Task: estimate the r²SCAN+rVV10 result for Ta2NbTe6 (C2/m).
Answer: layer thickness between outermost nuclei 3.96 Å, layer spacing in the crystal 6.99 Å and shortest contact between layers 3.79 Å

Task: estimate the r²SCAN+rVV10 result for orthorhombic C6H8MnO4S2 (No. 18).
Answer: layer thickness between outermost nuclei 8.92 Å, layer spacing in the crystal 8.09 Å and shortest contact between layers 2.18 Å

Q: What does r²SCAN+rVV10 give for monoclinic SbTe2Se6 (No. 12)?
A: The layer thickness between outermost nuclei is 3.35 Å, the layer spacing in the crystal is 6.24 Å and the shortest contact between layers is 3.62 Å.

Task: estimate the r²SCAN+rVV10 result for tetragonal V2S (No. 129).
Answer: layer thickness between outermost nuclei 6.38 Å, layer strain when freed 0.0 %, layer spacing in the crystal 9.04 Å and shortest contact between layers 3.46 Å